Computed values

r2SCAN run on LiScHf4Zr15O39 (space group P1) finished: unit cell volume = 705.6 Å³, number of atoms in the cell = 60
PBEsol run on tetragonal In2GaAl3P6 (indium gallium aluminum phosphide) (space group P-4m2, no. 115) finished: unit cell volume = 263.0 Å³, number of atoms in the cell = 12
SevenNet-l3i5 (machine-learned potential) run on rhombohedral Ba3La3YO9 (barium lanthanum yttrium oxide) (space group R3, no. 146) finished: cell volume V (hexagonal axes) = 938.7 Å³, number of atoms in the cell = 48
r2SCAN run on tetragonal Ti4N5H (space group I4, no. 79) finished: unit cell volume (20 atoms) = 185.8 Å³
vdW-DF2 run on rhombohedral CaYSe2 (calcium yttrium selenide) (space group R-3m, no. 166) finished: unit cell volume (hexagonal axes, Z = 3) = 319.8 Å³
LDA run on tetragonal AuCs5S2Se (space group P4/mmm, no. 123) finished: unit-cell volume (9 atoms) = 423.0 Å³, volume per atom = 47.00 Å³
MACE-MPA-0 (machine-learned potential) run on ZrFeCo4 (space group F-43m) finished: volume of the conventional unit cell = 310.9 Å³, number of atoms in the cell = 24
MACE-MPA-0+D3(BJ) (machine-learned potential) run on rhombohedral MgCdZn3Te5 (magnesium cadmium zinc telluride) (space group R3m, no. 160) finished: cell volume V (hexagonal axes) = 923.3 Å³, number of atoms in the cell = 30, volume per atom = 30.78 Å³
r2SCAN+U run on monoclinic Li11Ti6O18 (lithium titanium oxide) (space group P2_1/m, no. 11) finished: conventional cell volume = 639.1 Å³, number of formula units Z = 2
PBE run on CsBaAcCl6 (space group P-6) finished: cell volume = 281.4 Å³, number of formula units Z = 1
r2SCAN+D4 run on laitakarite (Bi4Se2S) finished: volume of the conventional unit cell (hexagonal axes, Z = 3) = 634.8 Å³
HSE06 run on cubic Laves phase Co2La finished: cell volume = 435.8 Å³, number of formula units Z = 8
PBEsol run on AuCu3-type YPt3 finished: unit cell volume (4 atoms) = 67.02 Å³, volume per atom = 16.75 Å³
PET-OMat-S (machine-learned potential) run on antiperovskite Ca3GeN finished: volume of the conventional unit cell = 112.2 Å³, number of atoms in the cell = 5
CHGNet 0.3.0+D3(BJ) (machine-learned potential) run on tetragonal CoZnTe2 (cobalt zinc telluride) (space group P-4m2, no. 115) finished: unit cell volume (4 atoms) = 98.00 Å³, volume per atom = 24.50 Å³
r2SCAN run on orthorhombic Hg2BeTe3 (mercury beryllium telluride) (space group Cmc2_1, no. 36) finished: unit cell volume = 729.6 Å³, number of formula units Z = 4, volume per atom = 30.40 Å³